| compound | symmetry | case | theory | remark | result |
|---|---|---|---|---|---|
| Zr2ZnGa9 | P4/mmm | - | DFT-r2SCAN | - | Zr 4d electron count per atom (filled states) 3.3; zirconium 4d band centre (filled states only, Fermi level at zero) -2.73 eV; Zn 3d electron count per atom (filled states) 10; zinc 3d band centre (filled states only, Fermi level at zero) -7.73 eV; Ga 4s electron count per atom (filled states) 1.1; gallium 4s band centre (filled states only, Fermi level at zero) -6.29 eV |
| 1T-TaSe2–ML PdS2 interface | - | - | r2SCAN+rVV10 | - | unrelaxed work of separation W_sep 0.281 J m-2; interfacial separation d_int 3.165 angstrom; work function Φ of the contact 4.834 eV |
| C4H7GaO8 | Ibam | - | r2SCAN+rVV10 | - | Ga 4s electron count per atom (filled states) 0.5; Ga 4s-band center vs. VBM (occupied states) -6.86 eV; Ga 4p electron count per atom (filled states) 0.8; Ga 4p-band center vs. VBM (occupied states) -4.79 eV; H 1s electron count per atom (filled states) 0.5; H 1s-band center vs. VBM (occupied states) -6.00 eV |
| silver monofluorophosphate (Ag2PO3F) | C2/c | - | DFT-r2SCAN | - | energy above the convex hull 4 meV/atom; crystal binding energy relative to isolated atoms 4.23 eV per atom; density 5.54 g cm⁻³ |
| amorphous Al50Si39Mg11 oxide | - | - | r2SCAN+rVV10 | a learned potential made the glass; this method failed its lab check; its conductivities tend to be low | κ at room temperature in the Allen-Feldman model 1.16 W/(m K); thermal diffusivity at room temperature 0.533 mm²/s |
| Sr2RhPt3Sn4 | P-4m2 | - | DFT-r2SCAN | - | nearest-neighbour bond length d(Pt–Sn) 2.66 angstrom; nearest-neighbour bond length d(Rh–Sn) 2.66 angstrom; nearest-neighbour bond length d(Sr–Sn) 3.50 angstrom |
| hafnium(IV) nitride (Hf3N4) | R-3m | - | DFT-r2SCAN | - | n-type DOS effective mass 1.9 mₑ; 300 K effective density of conduction-band states NC 6.5e+19 per cm³; ΔE to next CB 2.17 eV; valence-band hole effective mass 0.44 mₑ; mh* (DOS) 0.43 mₑ; effective valence band density of states (300 K) 7.1e+18 per cm³ |
| AlB4N5 | Imm2 | under 3 GPa | DFT-PBEsol | - | theoretical electronic band gap 3.1 eV |
| L12 trinickel aluminide | - | (100) slab, terminated by 2 Ni, with NiAl beneath and, on the other side, NiAl-terminated, with 2 Ni beneath | DFT-r2SCAN | - | γ_avg 2.46 J m-2; mean direction-averaged surface stress (tensile positive) 1.8 N/m |
| HfSnO4 | I-4m2 | - | DFT-HSE06 | - | theoretical electronic band gap 4.9 eV |
| K3SmF6 | P21/c | - | r2SCAN shifted to the HSE06 gap | - | long-wavelength refractive index 1.40; ε∞ 1.97; optical constant n at 589 nm 1.41; double refraction at long wavelengths 0.007; birefringence (λ = 589 nm) 0.007; Abbe number 94 |
| amorphous SiO2-P2O5-K2O (molar ratio 80.2:16.8:3) | - | - | r2SCAN+rVV10 | a learned potential made the glass; the cells have voids | harmonic specific heat at 500 K 0.955 kJ/(kg K); harmonic specific heat at 600 K 1.02 kJ/(kg K) |
| Ca2Pt | Fm-3m | - | DFT-r2SCAN | - | incompressibility 47 GPa |
| Ca5TeSe4 | Immm | under 0.5 GPa | DFT-PBEsol | - | theoretical electronic band gap 1.5 eV |
| amorphous S39Sb33Te17Ag11 | - | - | r2SCAN+rVV10 | a learned potential made the glass | ε(0) 29.4 |
| MgZn5S4Te2 | R3 | - | DFT-PBEsol | - | E_form -0.7 eV per atom |
| TlCu2O2 | Imma | (211) slab | DFT-r2SCAN | may be polar | E_surf 0.6 J m-2 |
| BaCdCu2O4 | Cmmm | - | LDA+U | - | near-Fermi-level density of states (DOS, window half-width ≈ 0.4 eV) 0.327 states/eV per atom |
| Mg2ScPN4 | Pmn21 | - | DFT-r2SCAN | - | dE_g/dP 13.7 meV/GPa; theoretical volume deformation potential of the band gap aV -2.09 eV; theoretical change in the smallest direct energy gap per unit volumetric strain -2.16 eV; hydrostatic bulk modulus 152 GPa |
| Li3Y2NpS6 | C2/m | - | DFT-HSE06 | - | theoretical smallest valence-to-conduction band separation at the same k-point 1.97 eV |
| CaRhIn | Pnma | - | DFT-r2SCAN | - | αV/3 at room temperature 12.6 ×10⁻⁶ K⁻¹; average linear CTE (300–1000 K) 13.0 ×10⁻⁶ K⁻¹; coefficient of thermal expansion at room temperature in the full quasiharmonic approximation 13.5 ×10⁻⁶ K⁻¹; electronic thermal expansion coefficient αel 0.1 ×10⁻⁶ K⁻¹; mean Gruneisen coefficient γ(300 K) 1.53; thermal pressure coefficient at room temperature 2.8 MPa/K |
| Ac2O3 | P-3m1 | - | DFT-HSE06 | - | theoretical minimum direct band gap 5.267 eV |
| NaLiPbCl4 | Imma | - | r2SCAN shifted to the HSE06 gap+SOC | - | refractive index at 589 nm for light polarized along a 1.88; b-axis refractive index at 589 nm 1.89; refractive index along the c axis at 589 nm 1.91 |
| Ba2ZnBiP | P21/m | electrons | HSE06+SOC | - | thermopower at 900 K for a doping level of 1e+18 cm⁻³ 42 uV/K; thermopower at 900 K for a doping level of 1e+19 cm⁻³ -431 uV/K; thermopower at 900 K for a doping level of 1e+20 cm⁻³ -311 uV/K; thermopower at 900 K for a doping level of 1e+21 cm⁻³ -127 uV/K |
| AgInTe2 | P-4m2 | electrons | HSE06+SOC | - | thermopower at 900 K for a doping level of 1e+18 cm⁻³ -270 uV/K; thermopower at 900 K for a doping level of 1e+19 cm⁻³ -203 uV/K; thermopower at 900 K for a doping level of 1e+20 cm⁻³ -127 uV/K |
| Mg5CdS6 | C2/m | V_Mg center, Wyckoff position 4g (0, 0.33, 0), chemical potential limit giving the lowest defect formation energy | r2SCAN with HSE06 band edges | further charges may be stable | defect formation energy at mid-gap 0.33 eV |
| Si3N4(0001) [P63/m]/CeO2(111) [Fm-3m] | - | - | r2SCAN+rVV10 | - | ideal work of separation 3.10 J m-2; minimum interfacial distance 1.66 angstrom; interfacial dipole 1.57 eV |
| Na2Ba4Ru2O11 | Amm2 | - | DFT-r2SCAN | - | net magnetization 0.0 μB per atom |
| ZnAl10O16 | R3m | - | DFT-r2SCAN | - | mean atoms-in-molecules (AIM) charge on Zn 1.33 e; mean atoms-in-molecules (AIM) charge on Al 2.58 e; mean atoms-in-molecules (AIM) charge on O -1.70 e |
| MgHfRh2 | P4/mmm | - | DFT-r2SCAN | - | E_form -0.9 eV per atom |
| RbKCdI4 | P21/m | - | r2SCAN+rVV10 | - | magnitude of CQ(K) 1.03 MHz; max. NQR freq. (K) 0.580 MHz; Cd-site Vzz 2.05 ×10²¹ V/m²; EFG asymmetry (Cd) 0.21 |
| MoGa12 | Im-3m | - | DFT-r2SCAN | - | E_form 0.0 eV per atom |